Computed values

Compound, Symmetry, Method, Remark, Result
Sr2Ca17 intermetallic, "R-3m, #166", r²SCAN, -, "cell volume V (hexagonal axes, Z = 3) 2700 Å³; volume per atom 47.37 Å³"
scandium monotelluride, "P4/nmm, #129", GGA-PBEsol, -, cell volume V 96.74 Å³; number of formula units Z 2
LiGaSe2, Ibam, PET-OMat-S+D3(BJ) (machine-learned potential), -, cell volume V 339.9 Å³; number of formula units Z 4; volume per atom 21.25 Å³
MgPdTe (magnesium palladium telluride), "F-43m, #216", LAK, -, cell volume V (Z = 4) 268.9 Å³
platinum, -, GGA-PBEsol, -, cell volume V 60.12 Å³; number of atoms in the cell 4
titanium trialuminide, "R-3m, #166", r²SCAN, -, "cell volume V (hexagonal axes, 12 atoms) 196.7 Å³"
Au2CaSnSe2Te2, "C2, #5", GGA-PBEsol, "doubtful: the cells may differ in a second way, such as a distortion that only some of them made, so their differences needn't come from the stated change", cell volume V 459.2 Å³; number of formula units Z 2
CaMg7Hg8O16 (calcium magnesium mercury oxide), "C2/m, #12", B3LYP, -, cell volume V (64 atoms) 916.5 Å³
MgLu3O, Pmmm, rMS-RPBEl, -, cell volume V 108.2 Å³; number of atoms in the cell 5
ScHf3C2Te2, P-6m2, PET-MAD-S 1.6 (machine-learned potential), -, cell volume V 281.2 Å³; number of atoms in the cell 16
LiVTe2 (lithium vanadium telluride), "P3m1, #156", r²SCAN, -, cell volume V 176.6 Å³; number of atoms in the cell 8
Ag5CuIn2, Pmm2, GGA-PBEsol, -, cell volume V (8 atoms) 136.7 Å³
CuPt intermetallic, "P4/mmm, #123", PET-OMat-S (machine-learned potential), -, cell volume V 27.63 Å³; number of formula units Z 1
Mg2ZnTeO6, "P-1, #2", r²SCAN, -, cell volume V 223.4 Å³; number of atoms in the cell 20; volume per atom 11.17 Å³
Nb3Cl7 (niobium chloride), "Cmce, #64", r2SCAN+rVV10, -, cell volume V 1822 Å³; number of atoms in the cell 80
Nb3Si2 (niobium silicide), "P4/mbm, #127", r²SCAN, -, cell volume V (10 atoms) 158.5 Å³; volume per atom 15.85 Å³
2H-copper gallium oxide, -, GGA-PBEsol, -, cell volume V (Z = 2) 87.53 Å³; volume per atom 10.94 Å³
Ca5Mn2O8, Immm, r2SCAN+U, -, cell volume V (Z = 2) 400.2 Å³
boron subphosphide, "R-3m, #166", GGA-PBEsol, -, "cell volume V (hexagonal axes, 42 atoms) 364.2 Å³"
Ni2SnIn, P4/mmm, HSE, -, cell volume V (4 atoms) 60.76 Å³
EuMnAlIn2 intermetallic, "P4/mmm, #123", optB86b-vdW+U, -, cell volume V 116.9 Å³; number of formula units Z 1
Co2HfIn, Fm-3m, r²SCAN, -, cell volume V 244.2 Å³; number of formula units Z 4
lutetium niobate, "P2/c, #13", GGA-PBEsol, -, cell volume V 139.6 Å³; number of atoms in the cell 12; volume per atom 11.64 Å³
Li7Ru6O18 (lithium ruthenium oxide), "C2/m, #12", r²SCAN, -, cell volume V (Z = 2) 658.4 Å³; volume per atom 10.62 Å³